Simulation summary

AgReO4 (space group I41/a)
functional: DFT (r2SCAN)
magnetic moment: 0.00 μB/formula unit

ScNi2Be3 (space group P6/mmm)
functional: DFT (r2SCAN)
total magnetic moment: 0.32 μB per formula unit

BiNbO4 (space group Pbcn)
functional: r²SCAN+rVV10
net magnetic moment: 0.00 μB per formula unit

Cs2K2Cd3O5 (space group P-1)
functional: hybrid DFT (HSE06)
net magnetic moment: 0.00 μB per formula unit

PdFe2Cu2Ni2 (space group P-1)
functional: r²SCAN+rVV10
remark: another spin order may be lower
net magnetic moment: 7.67 μB per formula unit

Ag2BaS2 (space group P-3m1)
functional: DFT-PBE
magnetic moment per formula unit: 0.00 μB

Sc4SnSe3 (space group I4/mmm)
functional: DFT-PBEsol
net magnetic moment: 0.00 μB/formula unit

Cs7Rb3Se5 (space group I-4m2)
functional: DFT-PBE
total spin moment: 0.00 μB per formula unit